DFT results

HSE run on TeSe3O in P1, #1 (remark: doubtful: two programs disagree under PBEsol) finished: maximum first-shell bond length around tellurium = 2.663 angstrom